Task: estimate the r2SCAN+U result for a (10-10)-oriented surface of Ba3HfTa2Se9 (P63/mmc, no. 194).
Answer: surface energy 0.36 J/m2